Calculated properties

At the r2SCAN+rVV10 level, C₁₃H₈F₂O (C2/c, no. 15) shows a mean electron mass of 7.20 electron masses.
At the HSE06 level, Ni4 Re1 Sc1 (F-43m, no. 216) (remark: without LO-TO splitting) shows a top optical phonon of 387 cm⁻¹.